Calculated properties

hafnium platinum nickel silicide HfPt$_{2}$NiSi$_{4}$ [Pm], neutral Hf vacancy (VHf), supercell size: 32 atoms; r2SCAN meta-GGA; density of states N(E) averaged over approximately E$_{F}$ ± 0.4 eV: 0.308 states/eV per atom
cobalt aluminum silicide Co$_{3}$AlSi$_{5}$ [P$\bar{1}$]; HSE06 hybrid DFT; density of states N(E) averaged over approximately E$_{F}$ ± 0.4 eV: 0.337 states/eV per atom
Sc$_{6}$Ge$_{2}$N [Fm$\bar{3}$m]; WC; density of states N(E) averaged over approximately E$_{F}$ ± 0.4 eV: 1.031 states/eV per atom
Ta-Nb compound TaNb$_{11}$ [Immm]; DFT (PBEsol); density of states N(E) averaged over approximately E$_{F}$ ± 0.4 eV: 1.410 states/eV per atom